{"formula": "BaAs3", "sg": "P21/c", "case": "on the lattice of BaP3", "xc": "HSE06", "computed smallest direct gap [eV]": 1.591, "harmonic average of the effective mass of holes over crystal directions [mₑ]": 0.799, "median optical transition energy [eV]": 3.986}